DFT results

With r2SCAN meta-GGA, we obtain for rhombohedral Th4C3N [R-3m] a magnetic moment of 0.00 μB per atom. With PET-OMat-S (machine-learned potential), we obtain for rhombohedral Zn6CdS7 [R3m] (+5.4% shear deformation between [11-20] and [0001]) a strain energy per atom of 5.071 meV/atom and a shear stress τ of 1.397 GPa. Calculations on hexagonal Bi2WY6 [P-62m] with r2SCAN+rVV10 yield a B_0 of 61 GPa. With r2SCAN meta-GGA, we obtain for orthorhombic Zn5Ag4La2 [Fmmm] a ⟨V_Bader⟩(La) of 23.8 Å3, a ⟨V_Bader⟩(Ag) of 21.6 Å3 and a ⟨V_Bader⟩(Zn) of 17.8 Å3. With r2SCAN meta-GGA, we obtain for Fr2RbPdF6 [I4/mmm] a size of the spin moment per palladium atom with spin-orbit interaction included of 0.60 Bohr magnetons. Calculations on Sr2RhAs [P21/m] with r2SCAN+rVV10 yield a Rh 4d orbital occupancy per atom of 8.9, a DOS-weighted average of E − E_F over occupied Rh 4d states of -1.90 eV, an As 4s orbital occupancy per atom of 1.7, a DOS-weighted average of E − E_F over occupied As 4s states of -11.03 eV, an As 4p orbital occupancy per atom of 4.4 and a DOS-weighted average of E − E_F over occupied As 4p states of -3.03 eV. Calculations on cubic Pt3Tm [Pm-3m] with r2SCAN meta-GGA yield a B_0 of 199 GPa. With HSE06 hybrid DFT, we obtain for C10H10Br2Cl6N2Sn [P21/c] a computed direct band gap of 4.21 eV, a computed band gap including spin-orbit coupling of 4.21 eV and a computed E_g^dir (with SOC) of 4.21 eV. Calculations on holes in skutterudite iridium triphosphide [Im-3] with r2SCAN + spin-orbit coupling (remark: The undoped crystal's own electrons and holes change the coefficient by 10 μV/K or more up to 10¹⁸ per cm³ at 600 K and up to 10¹⁹ at 900 K, and the second set's often at heavier doping and lower temperature too. Those values hang on the gap, and on giving electrons and holes the same relaxation time. r2SCAN usually makes a gap too narrow. HSE06 gives these bands a gap of 0.78 eV) yield a maximum PF/τ at 300 K of 1.6 ×10¹⁰ W/(m K² s), a maximum PF/τ at 600 K of 4.3 ×10¹⁰ W/(m K² s) and a maximum PF/τ at 900 K of 7.5 ×10¹⁰ W/(m K² s). Calculations on trigonal CuIrK2H6 [P-3m1] with r2SCAN + spin-orbit coupling yield a magnitude of the valence-band spin splitting of 0.00 meV, a k-linear spin-splitting coefficient of the valence band of 0.00 eV Å, a CB spin splitting of 0.00 meV and a spin-splitting coefficient α for conduction electrons of 0.00 eV Å. Calculations on the chalcopyrite AgAlTe2 (110)/chalcopyrite-type ZnSnSb2 (110) interface with r2SCAN+rVV10 (remark: not checked against measurements) yield a VBO (AgAlTe2 − ZnSnSb2) of -0.78 eV and a CBO (AgAlTe2 − ZnSnSb2) of 0.74 eV. Calculations on cubic Fe4N (110) on top of tetragonal CuGaS2 (110) with r2SCAN+rVV10 yield a smallest cross-interface atomic separation of 2.27 Å and a dipole-induced potential shift at the interface of -1.13 eV. Calculations on tetragonal Au3MoTi4 [P4/mmm] with r2SCAN meta-GGA yield a R(450 nm) of 49 %, a R(550 nm) of 56 %, a R(633 nm) of 52 % and a R(650 nm) of 52 %. With GGA-PBEsol, we obtain for tetragonal ordered Sr2Ir2Al0.5Ga0.5Si [I4mm] a B_0 of 51 GPa. Calculations on Au2Ag3In [P-6m2] with SOGGA yield an atomic volume of 17.4 Å^3/atom. Calculations on monoclinic HgAg2SiSe3Te [Cm] ((001) in-plane biaxial strain of +1.5%) with DFT-LDA yield a density of states within about 0.2 eV of the Fermi energy of 0.065 states/eV per atom, a strain energy per atom of 1.549 meV/atom and an average in-plane stress (tensile positive) of 0.631 GPa.